Computed values

Within GGA-PBEsol, orthorhombic Ti2Ni7 (space group #69) is found to have a unit cell volume of 413.5 Å³ and a number of atoms in the cell of 36.
orthorhombic niobia (Nb2O5) (space group #59) was studied in GGA-PBEsol, where its unit cell volume (14 atoms) equals 194.1 Å³ and its volume per atom equals 13.87 Å³.
Within r2SCAN meta-GGA, orthorhombic LaPdSn2 (space group #63) is found to have a unit cell volume of 405.9 Å³ and a number of formula units Z of 4.
Within HSE06 hybrid DFT, tetragonal TiAgZnGa (space group #99) is found to have a unit-cell volume of 63.54 Å³ and a number of formula units Z of 1.
cubic Rb2NaZnF6 (space group #225) was studied in GGA-PBEsol, where its unit cell volume equals 599.7 Å³ and its number of atoms in the cell equals 40.
orthorhombic cobalt ferrite (CoFe2O4) (space group #74) was studied in HSE06 hybrid DFT, where its unit cell volume (Z = 4) equals 293.7 Å³ and its volume per atom equals 10.49 Å³.
rhombohedral Sc4Ga3 (space group #148) was studied in r2SCAN meta-GGA, where its volume of the conventional unit cell (hexagonal axes, Z = 6) equals 817.3 Å³ and its volume per atom equals 19.46 Å³.
cubic calcium disilicide (CaSi2) (space group #225) was studied in GGA-PBEsol, where its conventional cell volume (12 atoms) equals 275.8 Å³.
Within GGA-PBEsol, OsGa2Sn (space group P42/mnm) is found to have a volume of the conventional unit cell of 301.0 Å³ and a number of formula units Z of 4.
rutile magnesium difluoride (space group #136) was studied in PET-OMat-S+D3(BJ) (machine-learned potential), where its cell volume (Z = 2) equals 66.66 Å³.
orthorhombic Ti5VN4 (space group #47) was studied in r2SCAN meta-GGA, where its volume of the unit cell equals 110.1 Å³ and its number of atoms in the cell equals 10.
Within r2SCAN meta-GGA, monoclinic Cs2BaP2O7 (space group #5) is found to have a cell volume of 450.2 Å³ and a number of formula units Z of 2.